| Crystal | Symmetry | Theory | Volume of the conventional unit cell [Å³] | Number of formula units Z |
|---|---|---|---|---|
| GdPd | Cmcm, #63 | BEEF-vdW | 191.1 | 4 |